| formula | symmetry | theory | remark | magnetic moment [μB per formula unit] |
|---|---|---|---|---|
| Ga4LiSc3 | I4/mmm | r2SCAN meta-GGA | - | 0.00 |
| Al2LuO6Sc | P-3m1 | r2SCAN meta-GGA | - | 0.00 |
| Au3Ba2Zn | P-6m2 | GGA-PBE | - | 0.00 |
| AsMoSnV2W13 | I4mm | r2SCAN meta-GGA | the magnetic order is undecided | 0.00 |